DFT results

With r2SCAN, we obtain for Sm2H4S (No. 166) (remark: 4f levels left out) an energy above hull of 0.0 meV/atom and a density of 6.21 g/cm³.
Calculations on In2CoSe4 (No. 82) with r2SCAN+rVV10 yield an energy above hull of 0.0 meV/atom, a cohesive energy of 3.58 eV/atom and a density of 5.42 g/cm³.